Ga2AlP3 in I-4m2, No. 119, +2% biaxial strain in the (001) plane | GFN1-xTB (tight binding) | strain energy per atom 5.449 meV per atom | average in-plane stress (tensile positive) 1.931 GPa
Ba12Pd5Pt in C2/m, No. 12 | r2SCAN+rVV10 | stiffness coefficient c44 3.6 GPa | stiffness coefficient c55 3.8 GPa | stiffness coefficient c66 10.1 GPa | stiffness coefficient c15 2.2 GPa | stiffness coefficient c25 -2.2 GPa | stiffness coefficient c35 0.1 GPa
Nb2Se9 in C2/c, No. 15 | r2SCAN+rVV10 | electron band mass 0.92 m0
potassium monophosphide in P212121, No. 19, n-type carriers | HSE06 with spin–orbit coupling | Seebeck coefficient (1e+18 cm⁻³ doping, 300 K) -475 uV/K | Seebeck coefficient (1e+19 cm⁻³ doping, 300 K) -280 uV/K | Seebeck coefficient (1e+20 cm⁻³ doping, 300 K) -110 uV/K | Seebeck coefficient (1e+21 cm⁻³ doping, 300 K) -33 uV/K
Cs2AgPu3O12 in R-3m, No. 166 | r2SCAN+U | total magnetic moment per atom 0.06 μB/atom
Ag2HfCl6 in R-3 | PET-MAD-S 1.6 (machine-learned potential) | heat of formation -1.46 eV per atom
PtAu2F8 in P21/c | HSE06 | maximum magnitude of the atomic-sphere moment μ(Au) 0.55 μB | maximum magnitude of the atomic-sphere moment μ(F) 0.13 μB
MoNF3 in P-1, No. 2 | r2SCAN+rVV10 | monolayer electron affinity χ 6.21 eV | monolayer thickness excluding van der Waals radii 5.25 Å | basal spacing of the crystal 4.40 Å | shortest distance between atoms in adjacent layers 2.45 Å
HfZr4C4As in I4/mmm, No. 139 | LDA (remark: doubtful: it includes the strain energy of another functional's geometry) | heat of formation -0.82 eV per atom
cristobalite-type BPO4 in I-4, interstitial O | r2SCAN with HSE06 band edges (remark: further charges may be stable) | number of unpaired electrons in the +1 charge state 1 | number of unpaired electrons in the 0 charge state 0.00 | number of unpaired electrons in the -1 charge state 1 | number of unpaired electrons in the -2 charge state 0.00
Rh2PdSi3 in Pnma | r2SCAN | crystallographic density Dx 7.78 g/cc | decomposition energy ΔEd (compound minus competing phases) -11 meV per atom | atomisation energy per atom 5.60 eV per atom | density of states at the Fermi level 0.18 per eV per atom
SbAs3Se6 in P21/m, No. 11, +1.6% uniaxial strain along [100] | PET-OMAD-S+D3(BJ) (machine-learned potential) | mean atomic volume 22.7 Å³ per atom